Computed values

compound  symmetry  system  method  result  measured
GaGeLiSe$_4$  I$\bar{4}$  -  r2SCAN+rVV10  mass per unit volume 4.45 g/cm³; ΔE vs. competing phases 3 meV atom⁻¹; cohesive energy of the solid 3.51 eV/atom  -
FeLu$_6$Tl$_2$  P$\bar{6}$2m  -  r²SCAN  mass per unit volume 10.96 g/cm³; cohesive energy of the solid 4.08 eV/atom  -
Cl$_6$FeMgMn  Pnn2  -  r2SCAN+U  mass per unit volume 2.94 g/cm³; ΔE vs. competing phases 25 meV atom⁻¹  -
BeCu$_2$O$_3$  P$\bar{4}$m2  -  r²SCAN  mass per unit volume 5.45 g/cm³; ΔE vs. competing phases 33 meV atom⁻¹; cohesive energy of the solid 4.83 eV/atom  -
Ge$_4$Ni$_3$Tc  Pm  -  r²SCAN  mass per unit volume 8.45 g/cm³; ΔE vs. competing phases 38 meV atom⁻¹; cohesive energy of the solid 4.68 eV/atom; total density of states (TDOS) at E$_F$ 0.30 per eV per atom  -
BaGeSi3O9  Ama2  -  r²SCAN  mass per unit volume 4.09 g/cm³; ΔE vs. competing phases 42 meV atom⁻¹; cohesive energy of the solid 6.08 eV/atom  -
CsCl-type CdSc  -  -  PBEsol  mass per unit volume 6.158 g/cm³; mean nearest-neighbor separation 3.021 angstrom; cell length a 3.488 angstrom; mean distance d$_{avg}$ of the 8 nearest atoms from the Cd site 3.021 angstrom  a = 3.513 Å (CsCl type, 298 K)
defect chalcopyrite Ga$_2$HgTe$_4$  -  -  r2SCAN+rVV10  mass per unit volume 6.34 g/cm³; ΔE vs. competing phases -20 meV atom⁻¹; cohesive energy of the solid 2.75 eV/atom  density 6.481 g/cm³ (tetragonal defect chalcopyrite type, X-ray density)
BaIn$_2$La  Pmmn  -  PBE  mass per unit volume 5.64 g/cm³; ΔE vs. competing phases 61 meV atom⁻¹; cohesive energy of the solid 3.11 eV/atom; total density of states (TDOS) at E$_F$ 1.09 per eV per atom  -
BrCl$_2$CsGe  Cm  -  r2SCAN+rVV10  mass per unit volume 3.68 g/cm³; ΔE vs. competing phases 0 meV atom⁻¹; cohesive energy of the solid 3.25 eV/atom  -
Cl$_6$CsGe$_2$K  Fm$\bar{3}$m  -  r2SCAN+rVV10  mass per unit volume 3.12 g/cm³; ΔE vs. competing phases 51 meV atom⁻¹; cohesive energy of the solid 3.29 eV/atom  -
rock-salt EuS  -  -  r²SCAN  mass per unit volume 6.03 g/cm³; ΔE vs. competing phases -540 meV atom⁻¹; cohesive energy of the solid 5.02 eV/atom; total density of states (TDOS) at E$_F$ 0.33 per eV per atom  density 5.7 g/cm³ (cubic), cohesive energy 204.8 kcal/mol (298 K)
AgCrO$_4$Rb  P$\bar{3}$m1  -  r2SCAN+rVV10  mass per unit volume 4.88 g/cm³; ΔE vs. competing phases 75 meV atom⁻¹; cohesive energy of the solid 4.35 eV/atom  -
C$_2$TaTi  P4/mmm  1 + 1 superlattice  PBEsol  mass per unit volume 10.03 g/cm³; mean nearest-neighbor separation 2.184 angstrom; cell length a 3.095 angstrom; cell length c 4.369 angstrom; mean bond length at the Ta site for 6-fold coordination 2.187 angstrom; mean bond length at the Ti site for 6-fold coordination 2.187 angstrom  -
LaO$_6$W$_2$  P4/mmm  -  r²SCAN  mass per unit volume 8.31 g/cm³; ΔE vs. competing phases 97 meV atom⁻¹; cohesive energy of the solid 6.72 eV/atom; total density of states (TDOS) at E$_F$ 0.13 per eV per atom  -
NaTl2RhF6  Fm-3m  -  r²SCAN  mass per unit volume 7.06 g/cm³; cohesive energy of the solid 3.78 eV/atom  density 7 g/cm³ (elpasolite, powder)
BaGaGeH  P3m1  -  r2SCAN+rVV10  mass per unit volume 5.57 g/cm³; ΔE vs. competing phases -38 meV atom⁻¹; cohesive energy of the solid 3.55 eV/atom  -
Ir$_2$Mn$_5$PtTe$_2$  P4/nmm  -  r²SCAN  mass per unit volume 9.46 g/cm³; cohesive energy of the solid 4.58 eV/atom; total density of states (TDOS) at E$_F$ 0.36 per eV per atom  -
ClFeO$_3$Sr$_2$  I4mm  -  r2SCAN+U  mass per unit volume 4.34 g/cm³; ΔE vs. competing phases 58 meV atom⁻¹  -
AgBiS$_2$  R$\bar{3}$m  -  r²SCAN  mass per unit volume 7.11 g/cm³; ΔE vs. competing phases 8 meV atom⁻¹; cohesive energy of the solid 3.08 eV/atom  AgBiS2 (room-temperature phase, hexagonal, P-3m1): density 6.94 g/cm³ (298 K, X-ray)
FO$_2$Sb  Cc  -  r2SCAN+D4  mass per unit volume 5.80 g/cm³  -
KPd$_2$Si$_2$  I4/mmm  -  r²SCAN  mass per unit volume 5.45 g/cm³; cohesive energy of the solid 4.05 eV/atom; total density of states (TDOS) at E$_F$ 0.412 per eV per atom  -
Au$_2$PdPt  R$\bar{3}$m  -  r²SCAN  mass per unit volume 17.79 g/cm³; cohesive energy of the solid 4.18 eV/atom; total density of states (TDOS) at E$_F$ 0.52 per eV per atom  -
MoO$_3$-II  P2$_1$/m  -  vdW-DF-cx  mass per unit volume 4.62 g/cm³  MoO3 (Pnma): density 4.69 g/cm³ (298 K)
Os$_3$Ta$_2$W  P6$_3$/mmc  -  r²SCAN  mass per unit volume 19.16 g/cm³; ΔE vs. competing phases 158 meV atom⁻¹; cohesive energy of the solid 8.15 eV/atom; total density of states (TDOS) at E$_F$ 1.11 per eV per atom  -
La2FeCrO6  P21/c  -  r²SCAN  mass per unit volume 6.69 g/cm³; ΔE vs. competing phases 7 meV atom⁻¹; cohesive energy of the solid 6.29 eV/atom  -
LiNdO$_4$Ti  P4/nmm  -  r²SCAN  mass per unit volume 5.22 g/cm³; ΔE vs. competing phases 15 meV atom⁻¹  -
SrTa2O6  Pbam  -  PBE  mass per unit volume 7.31 g/cm³; ΔE vs. competing phases 23 meV atom⁻¹; cohesive energy of the solid 7.07 eV/atom  -
BaTa2O6  P-31m  -  r²SCAN  mass per unit volume 7.02 g/cm³; ΔE vs. competing phases 17 meV atom⁻¹; cohesive energy of the solid 7.15 eV/atom  BaTa2O6 (hexagonal, P6/mmm): density 7.65 g/cm³ (experimental density)
CrMn$_2$Si  Fm$\bar{3}$m  -  PBE  mass per unit volume 7.21 g/cm³; ΔE vs. competing phases 9 meV atom⁻¹; cohesive energy of the solid 4.43 eV/atom; total density of states (TDOS) at E$_F$ 0.86 per eV per atom  -
H$_2$O$_4$S  P2$_1$/c  -  r2SCAN+D4  mass per unit volume 2.31 g/cm³; ΔE vs. competing phases -33 meV atom⁻¹  -
CoMnS$_2$  P$\bar{3}$m1  -  r2SCAN+rVV10  mass per unit volume 5.04 g/cm³; ΔE vs. competing phases 107 meV atom⁻¹; cohesive energy of the solid 4.34 eV/atom; total density of states (TDOS) at E$_F$ 0.46 per eV per atom  -